{"formula": "nickel platinum germanide (Ni₂Pt₃Ge)", "sg": "No. 65", "xc": "r2SCAN", "states at the Fermi level [per eV per atom]": 0.69}
{"formula": "intermetallic Ti₅MoCo₄", "sg": "No. 123", "case": "-0.75% biaxial strain in the (110) plane", "xc": "LDA", "density of states within about 0.2 eV of the Fermi level [states/eV per atom]": 1.011}
{"formula": "potassium lithium silver fluoride (KLiAgF₆)", "sg": "No. 5", "xc": "r2SCAN", "electron mass (at 2° from [101]) [m_e]": 22, "electron mass (along b) [m_e]": 25}
{"formula": "intermetallic Ir₂Co₂PdAl₅", "sg": "No. 12", "xc": "MS1", "density of states within about 0.2 eV of the Fermi level [states/eV per atom]": 0.257, "spin polarisation near the Fermi level [%]": 35.04, "largest spin moment on one atom [μB]": 1.156}
{"formula": "intermetallic CaNiAu", "sg": "No. 74", "xc": "r2SCAN", "colour CIELAB (L*)": 81, "colour CIELAB (a*)": 1, "colour CIELAB (b*)": 1, "colour CIELAB (C*)": 2}
{"formula": "rubidium uranium neptunium telluride (Rb₃U₂NpTe₆)", "sg": "No. 12", "xc": "r²SCAN+rVV10", "electron effective mass [m_e]": 0.60}
{"formula": "intermetallic Ca₅PdAg₄", "sg": "No. 123", "xc": "HSE06", "lowest optical phonon at the zone centre (negative if imaginary) [cm⁻¹]": 33.57}
{"formula": "Y11Ta5O28", "sg": "Pm", "xc": "r2SCAN", "elastic constant (C11) [GPa]": 264, "elastic constant (C12) [GPa]": 125, "elastic constant (C13) [GPa]": 101, "elastic constant (C22) [GPa]": 315, "elastic constant (C23) [GPa]": 115, "elastic constant (C33) [GPa]": 321}
{"formula": "Ba6RhPd2Pt", "sg": "R3", "xc": "r2SCAN", "plasma frequency [eV]": 2.44, "rms Fermi velocity [×10⁵ m/s]": 3.86, "resistivity times mean free path [×10⁻¹⁶ Ω m²]": 32.9, "lowest plasma frequency [eV]": 2.07, "highest plasma frequency [eV]": 3.05, "resistivity times mean free path along best axis [×10⁻¹⁶ Ω m²]": 21.5}
{"formula": "lithium manganese hydride (LiMnH₃)", "sg": "No. 59", "xc": "r2SCAN", "unscreened plasma energy of free electrons [eV]": 2.02, "least unscreened plasma energy over polarisations [eV]": 0.99, "lowest plasmon [eV]": 18.80, "sunlight absorbed by an opaque piece [%]": 65, "daylight through a 10 nm film [%]": 55, "width of hyperbolic range [eV]": 0.00}
{"formula": "Cd₄TeSeS₂", "sg": "No. 121", "xc": "HSE06", "theoretical least direct gap [eV]": 1.56, "density [g/cm³]": 5.23, "energy above competing phases [meV/atom]": 27}
{"formula": "Mn6Ge2B", "sg": "P-62m", "case": "(10-10) surface, ending in Mn over Ge", "xc": "r2SCAN", "moment within spheres of topmost atoms (Mn) [μB]": 3.88}